## cubic Ba2BiPtO6 in Fm-3m, No. 225
r²SCAN results
electric field gradient V_zz at Ba: 0.00 ×10²¹ V/m²
electric field gradient V_zz at Bi: 0.00 ×10²¹ V/m²
electric field gradient V_zz at Pt: 0.00 ×10²¹ V/m²
electric field gradient V_zz at O: 14.7 ×10²¹ V/m²
asymmetry parameter of the electric field gradient at O: 0.00
magnitude of e²qQ/h at the O site: 9.10 MHz

## rhombohedral PrMg2Ni9 in R-3m, No. 166
r²SCAN results
plasma frequency: 3.23 eV
√⟨v_F²⟩: 2.81 ×10⁵ m/s
ρ_0λ product: 15.1 ×10⁻¹⁶ Ω m²
minimum plasma frequency: 2.92 eV
highest plasma frequency ω_p in any direction: 3.38 eV
ρλ along the most favorable axis: 14.1 ×10⁻¹⁶ Ω m²

## monoclinic La2AtBr5 in Pm, No. 6
r2SCAN+rVV10 results
energy separation between the two highest valence bands: 0.06 eV

## rhombohedral Ni2ScSbO6 in R3, No. 146
PBEsol+U results
highest polar longitudinal optical phonon frequency: 697 1/cm

## orthorhombic yttrium sulfide fluoride in Pnma, No. 62, (001) biaxial strain, ε = -3%
r2SCAN+D3(BJ) results
calculated direct band gap: 3.725 eV

## tetragonal Sr2MgAu4Al3 in P-4m2, No. 115, (112)-oriented surface, outermost layer Al, subsurface Au
r²SCAN results
directionally averaged tensile surface stress: 0.6 N/m

## quartz (silicon dioxide) in P3_221, No. 154, (Ga_Si + Cu_i) complex
HSE06 results
net spin moment at charge +1: 1 μB
net spin moment at charge 0: 0 μB

## trigonal SrCaMg2Sn2 in P3m1, No. 156
HSE06 with spin–orbit coupling results
undoped electrical conductivity over relaxation time along the a axis at 300 K: 36 ×10¹⁸ per Ω m s
undoped electrical conductivity over relaxation time along the a axis at 600 K: 38 ×10¹⁸ per Ω m s
undoped electrical conductivity over relaxation time along the a axis at 900 K: 42 ×10¹⁸ per Ω m s
intrinsic σ/τ along c at 300 K: 28 ×10¹⁸ per Ω m s
intrinsic σ/τ along c at 600 K: 29 ×10¹⁸ per Ω m s
intrinsic σ/τ along c at 900 K: 31 ×10¹⁸ per Ω m s

## MgZn2N2 in P-3m1, (01-11) surface, ending in N over MgZn2
r²SCAN results
surface energy γ: 1.05 J/m^2

## rhombohedral Ba5La3Se8 in R-3m, No. 166
r2SCAN+rVV10 results
nearest-neighbour bond length d(La–Se): 3.08 Å
nearest-neighbour bond length d(Ba–Se): 3.19 Å

## monoclinic Ba2Cu3VS6 in C2/c, No. 15
HSE06 results
calculated energy gap: 1.69 eV

## tetragonal NbAs(101)/rhombohedral CaSnF6(01-12) interface
r2SCAN+rVV10 results
remark: this method failed a lab check: work of separation
W_sep: 0.732 J/m^2

## triclinic C10H14CdN4O4 in P-1, No. 2, (011)-oriented surface, outermost layer H, subsurface H (out of NH2), C, C (out of CN), C, H, N (out of CN), NH (out of NH2), H and C, from the bulk band edges
HSE06 results
surface electron affinity χ: 0.10 eV

## Hf2Al in P-62m
PET-MAD-S 1.6 (machine-learned potential) results
E_form: -0.17 eV per atom

## TiIr/diamond(111) contact
r²SCAN results
γ_int: 2.44 J/m^2

## trigonal MgZn7O8 in P3m1, No. 156
r²SCAN results
a-axis thermal pressure coefficient at 300 K: 1.8 MPa/K
thermal pressure coefficient along the b axis at 300 K: 1.8 MPa/K
temperature derivative of thermal pressure in the c direction at 300 K: 1.6 MPa/K

## C4H8BNaO4 in C2/c, holes
r2SCAN with spin–orbit coupling results
thermoelectric power at 900 K and a carrier density of 1e+18 cm⁻³: 758 μV K⁻¹
thermoelectric power at 900 K and a carrier density of 1e+19 cm⁻³: 559 μV K⁻¹
thermoelectric power at 900 K and a carrier density of 1e+20 cm⁻³: 360 μV K⁻¹
thermoelectric power at 900 K and a carrier density of 1e+21 cm⁻³: 158 μV K⁻¹

## C12H11N5O6S in P-1
r2SCAN+rVV10 shifted to the HSE06 gap results
RI (long-wavelength limit): 1.80
ε_∞: 3.24
refractive index at a wavelength of 589 nm: 1.85
long-wavelength refractive-index anisotropy: 0.262
birefringence (λ = 589 nm): 0.307
V_d: 19

## tetragonal Os5Sn2Si in I4/mmm, No. 139
GGA-PBEsol results
highest Gamma-point phonon wavenumber of the calculated cell: 302.3 1/cm

## orthorhombic Mn4Pd5Cu in Pmmm, No. 47
r2SCAN with spin–orbit coupling results
magnetocrystalline anisotropy constant: 0.56 MJ/m³
E_MAE: 0.13 meV per magnetic atom

## tetragonal Ba2HTeF in I-4m2, No. 119
r2SCAN+rVV10 results
E_form: -2.33 eV per atom

## orthorhombic SrSnO3(001)/cubic CdTe(110) interface
r2SCAN+rVV10 results
shortest interfacial contact distance: 2.19 Å

## orthorhombic CaCu6Sn6 in Immm, No. 71
r²SCAN results
resistivity–mean free path product along the worst axis: 25.6 ×10⁻¹⁶ Ω m²

## monoclinic Na2Pd(NO3)4 in P2_1/c, No. 14
r²SCAN results
shear modulus of elasticity: 10.7 GPa
Young's modulus E: 28.0 GPa
negative ratio of transverse to axial strain: 0.30
ρ_calc: 2.68 g/cm3
B: 23.6 GPa
universal anisotropic index: 0.89